DFT results

Crystal & Symmetry & System & Functional & Remark & Result \\
\hline
K2TaPN4 & I-4 & - & DFT (r2SCAN) & - & energy above hull 0.0 meV/atom; cohesive energy 4.98 eV/atom; density 4.52 g/cm³; formation energy with spin-orbit coupling -0.958 eV/atom \\
SrIrGaAl$_{3}$ & Pmma, no. 51 & - & DFT (r2SCAN) & - & mean interband ε2 from 800 to 2500 nm 11 \\
Sc$_{5}$HfPt$_{6}$ & Immm, no. 71 & - & DFT (r2SCAN) & - & mean Bader basin volume (Sc) 10.2 Å³; mean Bader basin volume (Hf) 12.4 Å³; mean Bader basin volume (Pt) 25.2 Å³ \\
orthorhombic Ca$_{2}$Si(100)/hexagonal WSe$_{2}$(0001) interface & - & - & r²SCAN+rVV10 & - & work of separation 0.58 J/m²; shortest distance across 2.94 Å; interface dipole -1.49 eV \\
BaPt3Au2 & P6/mmm & - & hybrid DFT (HSE06) & - & calculated band gap 0.00 eV \\
Ga3O3(PO4) & R3m & V on Ga's site & hybrid DFT (HSE06) & - & transition level above valence band (+2/+1) 1.09 eV; transition level below conduction band (+2/+1) 4.34 eV; transition level above valence band (+1/0) 2.68 eV; transition level below conduction band (+1/0) 2.75 eV \\
In$_{2}$SeS & R3m, no. 160 & - & HSE06+D3(BJ) & - & calculated band gap 1.43 eV \\
PtCuTe4 & P2/m & - & vdW-DF2 & - & density of states within about 0.4 eV of the Fermi level 0.565 states/eV per atom \\
BaCrTeO$_{6}$ & C2, no. 5 & - & r²SCAN + SOC & - & magnetic anisotropy constant 0.029 MJ/m³; magnetic anisotropy energy 0.024 meV per magnetic atom \\
C5H9ErN2O8 & #20 & - & r²SCAN+rVV10 & 4f levels left out & gap slope with pressure -22.1 meV/GPa; calculated gap slope with log volume 1.00 eV; calculated least direct gap slope with log volume 0.47 eV; hydrostatic bulk modulus 44.9 GPa \\
Mn$_{3}$PtS$_{8}$ & R$\bar{3}$m, no. 166 & - & r²SCAN+rVV10 & - & mean spins with what they induce (Mn) 3 μB \\
amorphous Fe50Co30B20 & - & - & DFT (r2SCAN) & a learned potential made the glass & density 7.684 g/cm³; mean coordination 12.175; mean bond length 2.445 Å; formation energy 0.004 eV/atom \\